First-principles data

Within DFT (r2SCAN), CoGaB (cobalt gallium boride) [I4/mmm, tetragonal] is found to have a magnetic moment of 0.00 μB/formula unit.
Within DFT (r2SCAN), MoSbF$_6$ [R$\bar{3}$, rhombohedral] (remark: another spin order may be lower) is found to have a magnetic moment of 3.00 μB/formula unit.
Within DFT (r2SCAN), LaY$_2$GaO$_6$ (lanthanum yttrium gallium oxide) [Cmc2$_1$, orthorhombic] is found to have a magnetic moment of 0.00 μB/formula unit.
CaBi$_3$Fe$_3$TiO$_{12}$ [R3, rhombohedral] was studied in hybrid DFT (HSE06) (remark: another spin order may be lower), where its magnetic moment equals 15.0 μB/formula unit.
Within DFT (r2SCAN), V$_2$MoP (vanadium molybdenum phosphide) [P4$_2$/mmc, tetragonal] is found to have a magnetic moment of 0.00 μB/formula unit.
Within DFT-PBE, the Y-Re compound YRe$_2$ [Fd$\bar{3}$m, cubic] is found to have a magnetic moment of 0.00 μB/formula unit.
Hf3Co3Ge2Si [P-6] was studied in DFT-PBEsol (remark: doubtful), where its magnetic moment equals 0.31 μB/formula unit.
Zr$_8$S (zirconium sulfide) [P6$_3$/mcm, hexagonal] was studied in DFT (r2SCAN), where its magnetic moment equals 0.00 μB/formula unit.